r2SCAN meta-GGA run on Na2SnF4 (C2/c) finished: formation enthalpy = -2.69 eV/atom
r2SCAN meta-GGA run on CaBi2IrO8 (Cmmm) finished: formation enthalpy = -1.29 eV/atom
r2SCAN meta-GGA run on tetragonal perovskite SrZrO3 finished: isotropic average of the electronic dielectric tensor = 4.25
r2SCAN meta-GGA run on Mg2NiAuN (P4/mmm) finished: calculated fundamental gap including spin–orbit effects = 0.00 eV
r2SCAN meta-GGA run on Y3Ni4Sn2 (C2/m) finished: DOS(E_F) (with SOC) = 0.55 per eV per atom
r2SCAN+rVV10 run on Sr6AuAs2N (P21/c) finished: number of 2p electrons per nitrogen atom in filled states = 4.9, E_F-referenced center of mass of the occupied N 2p partial DOS = -2.13 eV
DD-RSH-CAM run on CuMgVO4 (Cmcm), Va_V finished: (2−/4−) charge transition level above the VBM = 3.34 eV, (2−/4−) charge transition level below the CBM = 0.73 eV
HSE06 hybrid DFT run on stannite CuZn2GaSe4 finished: calculated bandgap energy = 1.80 eV
HSE06 hybrid DFT run on YZrAg2 (Amm2) finished: calculated bandgap energy = 0.00 eV
r2SCAN meta-GGA run on Ag5F (Cm) finished: Ag 4d contribution to N(E_F) in states per eV per Ag atom = 0.038, F 2p contribution to N(E_F) in states per eV per F atom = 0.091
PET-MAD-S 1.6+D3(BJ) (machine-learned potential) run on RbTaF6 (Fm-3m) finished: G_H = 9.58 GPa, Young's modulus (Voigt–Reuss–Hill average) = 23.88 GPa, C11 = 48.20 GPa, C12 = -0.54 GPa, C44 = 4.52 GPa, VRH Poisson's ratio = 0.246
HSE06 hybrid DFT run on PtNi2Cu3 (P-6m2) finished: frequency of the lowest Γ-point optical mode (negative values denote imaginary frequencies) = 45.34 1/cm